Calculations on Ti2FeP2 (I-42d, No. 122) with DFT (PBE) yield a unit cell volume (20 atoms) of 294.8 Å³.